Simulation summary

Al2 Fe1 Hf6 (P-62m) | r2SCAN | volume of the conventional unit cell (Z = 1): 175.3 Å³ | volume per atom: 19.48 Å³
Lu2 O6 Sc1 Sn3 (C2/m) | r2SCAN | volume of the conventional unit cell (Z = 2): 383.0 Å³ | volume per atom: 15.96 Å³
KScV3O5 (Pm) | r²SCAN+U | volume of the conventional unit cell (40 atoms): 458.4 Å³ | volume per atom: 11.46 Å³
LiCa6Al (Amm2) | r2SCAN | volume of the conventional unit cell (16 atoms): 584.6 Å³
Al3 O7 V1 (R3) | r2SCAN | volume of the conventional unit cell (hexagonal axes): 347.5 Å³ | number of atoms in the cell: 33
C1 Ga1 Mn1 Zr1 (P-6m2) | r2SCAN (remark: doubtful) | volume of the conventional unit cell: 114.0 Å³ | number of atoms in the cell: 8
Co1 Fe6 Ge1 (P4/mmm) | PBEsol | volume of the conventional unit cell (Z = 1): 90.33 Å³ | volume per atom: 11.29 Å³
B1 Hf3 Ni2 Rh3 (P-62m) | r2SCAN | volume of the conventional unit cell: 127.1 Å³ | number of atoms in the cell: 9 | volume per atom: 14.12 Å³
Nb14VSn (P4/mmm) | r2SCAN | volume of the conventional unit cell (16 atoms): 288.6 Å³
Cr3 Mn2 O8 (P63mc) | PBE+U | volume of the conventional unit cell (Z = 2): 282.9 Å³
AlF3 (aluminium fluoride) (Cmcm) | PBE | volume of the conventional unit cell (Z = 12): 621.0 Å³ | volume per atom: 12.94 Å³
rhombohedral cesium germanium triiodide | r²SCAN+rVV10 | volume of the conventional unit cell (hexagonal axes): 630.3 Å³ | number of formula units Z: 3
Cd2 Hg1 Mg3 Se6 (P3m1) | SG4 | volume of the conventional unit cell: 327.3 Å³ | number of formula units Z: 1
Co8 Rh1 (I4/mmm) | PBEsol | volume of the conventional unit cell: 194.7 Å³ | number of formula units Z: 2 | volume per atom: 10.82 Å³
zinc-blende copper iodide | LDA | volume of the conventional unit cell (Z = 4): 202.5 Å³
C2 Ge1 Si1 (P-6m2) | vdW-DF-cx | volume of the conventional unit cell: 60.12 Å³ | number of formula units Z: 1 | volume per atom: 15.03 Å³
ZrTiCu (P4/mmm) | optB86b-vdW | volume of the conventional unit cell: 102.4 Å³ | number of atoms in the cell: 6
Sc8 Te1 (I4/mmm) | r²SCAN+rVV10 | volume of the conventional unit cell: 428.2 Å³ | number of formula units Z: 2 | volume per atom: 23.79 Å³
ordered Hf0.75Zr0.25O2 (P2/m) | PBEsol | volume of the conventional unit cell (12 atoms): 149.2 Å³
Mg2 Pt1 Sr1 (Cmcm) | r2SCAN | volume of the conventional unit cell: 397.8 Å³ | number of atoms in the cell: 16
Br1 Mn2 N1 (P4/mmm) | r²SCAN+rVV10 | volume of the conventional unit cell (4 atoms): 69.12 Å³ | volume per atom: 17.28 Å³
Pt3 Ta1 (Pmmn) | PET-OMat-S (machine-learned potential) | volume of the conventional unit cell: 127.0 Å³ | number of formula units Z: 2
C8 Cl3 Co4 Na12 O25 (P-1) | r²SCAN+U | volume of the conventional unit cell: 673.4 Å³ | number of formula units Z: 1
Ag1 Pt1 Y1 (Cmcm) | PET-OMat-S (machine-learned potential) | volume of the conventional unit cell: 248.4 Å³ | number of formula units Z: 4 | volume per atom: 20.70 Å³